Calculated properties

With r²SCAN+rVV10, we obtain for Fm-3m PaN(111) on Im-3m W(110), fit 2 an ideal work of separation (W_sep) of 4.42 J m⁻², a minimum distance across the interface d_min of 2.74 Å and a ΔΦ (film relative to the substrate) of -1.65 eV.